SG4 predicts that tetragonal V3MoRu2 (P4/mmm, No. 123) has a volume of the unit cell of 80.73 Å³ and a number of formula units Z of 1.
revPBE+D3 predicts that orthorhombic Cs2Hg3S4 (Ibam, No. 72) has a volume of the unit cell of 1064 Å³, a number of atoms in the cell of 36 and a volume per atom of 29.55 Å³.